Task: estimate the hybrid DFT (HSE06) result for an aluminum-site vacancy in amorphous LaAlO3 (remark: this method missed its lab check; a learned potential made the glass).
Answer: standard deviation of the site distribution of vertical levels for the -2 to -3 transition, referenced to the valence band top 0.24 eV

Q: What does hybrid DFT (HSE06) give for lanthanum substituting for silicon in amorphous Si2N2O (remark: this method missed its lab check in oxides; a learned potential made the glass)?
A: The standard deviation of the site distribution of vertical levels for the 0 to -1 transition, referenced to the valence band top is 0.91 eV.

Task: estimate the hybrid DFT (HSE06) result for an oxygen self-interstitial in amorphous Al3NO3 (remark: this method missed its lab check in oxides; a learned potential made the glass; only 3 of 6 sites gave a value).
Answer: standard deviation of the site distribution of vertical levels for the +1 to 0 transition, referenced to the valence band top 0.31 eV, standard deviation of the site distribution of vertical levels for the 0 to +1 transition, referenced to the valence band top 0.70 eV and standard deviation of the site distribution of vertical levels for the -1 to -2 transition, referenced to the valence band top 0.20 eV

Task: estimate the hybrid DFT (HSE06) result for Cu on Sn's site in amorphous SnO2 (remark: this method missed its lab check; a learned potential made the glass; only 3 of 6 sites gave a value; often inside a band).
Answer: standard deviation of the site distribution of vertical levels for the -3 to -2 transition, referenced to the valence band top 0.10 eV

Q: What does hybrid DFT (HSE06) give for hydrogen substituting for oxygen in amorphous ZnSnO3 (remark: this method missed its lab check; a learned potential made the glass; only 2 of 6 sites gave a value)?
A: The standard deviation of the site distribution of vertical levels for the 0 to +1 transition, referenced to the valence band top is 0.78 eV.

Q: What does hybrid DFT (HSE06) give for titanium substituting for hafnium in amorphous La2Hf2O7 (remark: this method missed its lab check; a learned potential made the glass; only 3 of 6 sites gave a value)?
A: The standard deviation of the site distribution of vertical levels for the -2 to -1 transition, referenced to the valence band top is 0.23 eV.

Q: What does hybrid DFT (HSE06) give for zirconium substituting for tungsten in amorphous WO3 (remark: this method missed its lab check; a learned potential made the glass; only 3 of 6 sites gave a value)?
A: The standard deviation of the site distribution of vertical levels for the -2 to -1 transition, referenced to the valence band top is 0.40 eV.

Q: What does hybrid DFT (HSE06) give for rhenium substituting for zirconium in amorphous ZrO2 (remark: this method missed its lab check; a learned potential made the glass)?
A: The standard deviation of the site distribution of vertical levels for the 0 to -1 transition, referenced to the valence band top is 0.07 eV and the standard deviation of the site distribution of vertical levels for the -1 to 0 transition, referenced to the valence band top is 0.60 eV.

Q: What does hybrid DFT (HSE06) give for W on Al's site in amorphous MgAl2O4 (remark: this method missed its lab check; a learned potential made the glass)?
A: The standard deviation of the site distribution of vertical levels for the +3 to +2 transition, referenced to the valence band top is 0.38 eV, the standard deviation of the site distribution of vertical levels for the +2 to +3 transition, referenced to the valence band top is 0.24 eV, the standard deviation of the site distribution of vertical levels for the +2 to +1 transition, referenced to the valence band top is 0.26 eV, the standard deviation of the site distribution of vertical levels for the +1 to +2 transition, referenced to the valence band top is 0.31 eV, the standard deviation of the site distribution of vertical levels for the 0 to +1 transition, referenced to the valence band top is 0.45 eV and the standard deviation of the site distribution of vertical levels for the -1 to 0 transition, referenced to the valence band top is 0.28 eV.

Task: estimate the hybrid DFT (HSE06) result for F on O's site in amorphous Al2O3 (remark: this method missed its lab check; a learned potential made the glass).
Answer: standard deviation of the site distribution of vertical levels for the 0 to +1 transition, referenced to the valence band top 0.39 eV

Task: estimate the hybrid DFT (HSE06) result for an oxygen-site vacancy in amorphous Al2SiO5 (remark: this method missed its lab check; a learned potential made the glass; HSE06 spreads holes too much in silica; only 2 of 6 sites gave a value).
Answer: standard deviation of the site distribution of vertical levels for the +2 to +1 transition, referenced to the valence band top 0.07 eV

Task: estimate the hybrid DFT (HSE06) result for sulfur substituting for oxygen in amorphous GeO2 (remark: this method missed its lab check; a learned potential made the glass).
Answer: standard deviation of the site distribution of vertical levels for the +1 to 0 transition, referenced to the valence band top 0.35 eV, standard deviation of the site distribution of vertical levels for the 0 to +1 transition, referenced to the valence band top 0.24 eV and standard deviation of the site distribution of vertical levels for the -1 to 0 transition, referenced to the valence band top 0.37 eV

Q: What does hybrid DFT (HSE06) give for tantalum substituting for aluminum in amorphous AlN (remark: this method missed its lab check in oxides; a learned potential made the glass; only 3 of 6 sites gave a value; often inside a band)?
A: The standard deviation of the site distribution of vertical levels for the 0 to -1 transition, referenced to the valence band top is 0.23 eV.

Q: What does hybrid DFT (HSE06) give for nitrogen substituting for oxygen in amorphous La2Si2O7 (remark: this method missed its lab check; a learned potential made the glass; only 2 of 6 sites gave a value)?
A: The standard deviation of the site distribution of vertical levels for the +1 to 0 transition, referenced to the valence band top is 0.48 eV.